{"formula": "Fe4NiMgO8", "sg": "C2/m", "xc": "r2SCAN+U", "S_vib(50 K) [J/(mol K)]": 7, "S_vib(100 K) [J/(mol K)]": 39, "S_vib(200 K) [J/(mol K)]": 137, "S_vib(298 K) [J/(mol K)]": 231, "S_vib(600 K) [J/(mol K)]": 441, "S_vib(1000 K) [J/(mol K)]": 610}
{"formula": "Ca7Mg2N6", "sg": "C2/m", "xc": "r2SCAN", "S_vib(50 K) [J/(mol K)]": 20, "S_vib(100 K) [J/(mol K)]": 76, "S_vib(200 K) [J/(mol K)]": 213, "S_vib(298 K) [J/(mol K)]": 327, "S_vib(600 K) [J/(mol K)]": 564, "S_vib(1000 K) [J/(mol K)]": 750}